Computed values

compound & space group & functional & result \\
\hline
AgPd2Sb & P4/mmm & PBEsol+DMFT & electronic heat capacity coefficient γ 2.952 mJ/(mol K²) \\
Zn3Rh & Pmmn & r2SCAN meta-GGA & energy above hull 26 meV/atom; cohesive energy 2.82 eV/atom; states at Fermi level 0.36 per eV per atom; unenhanced Sommerfeld coefficient 3.40 mJ/(mol K²); density 9.21 g/cm³ \\
ZrCa2O4 & Pbam & r2SCAN, quasi-harmonic to first order, at constant pressure, with the electrons' part, if any & heat capacity at constant pressure at 300 K by r2SCAN 142.8 J/(mol K) \\
ZnAu3La & Pnma & r2SCAN meta-GGA & energy above hull 55 meV/atom; cohesive energy 3.77 eV/atom; states at Fermi level 0.44 per eV per atom; unenhanced Sommerfeld coefficient 5.20 mJ/(mol K²); density 12.62 g/cm³; formation energy with spin-orbit coupling -0.640 eV/atom \\